Simulation summary

Cu₃S₈ in R3̄ | r²SCAN+rVV10 | cell volume V (hexagonal axes): 562.0 Å³ | number of formula units Z: 3
Ba2Sr3LaCa6 in I4mm | PET-OMat-S (machine-learned potential) | cell volume (Z = 2): 1148 Å³
WTaAl2 in Cmmm | DFT (LDA) | cell volume: 122.8 Å³ | number of formula units Z: 2
MoPd₂ in I4/mmm | DFT-PBEsol | volume of the conventional unit cell: 87.75 Å³ | number of atoms in the cell: 6
Na6OTe2 in P-3m1 | DFT-PBEsol | unit cell volume (9 atoms): 207.9 Å³
ordered Mg₀.₅Cd₀.₅Se₀.₅Te₀.₅ in Pmm2 | MS2 | cell volume: 122.4 Å³ | number of atoms in the cell: 4
B₅N₂P₂Sb in R3m | r²SCAN+SOC | cell volume V (hexagonal axes, 30 atoms): 317.1 Å³
Pb₄CdSeS₂Te₂ in C2/m | DFT-HSE06 | unit-cell volume: 1152 Å³ | number of formula units Z: 4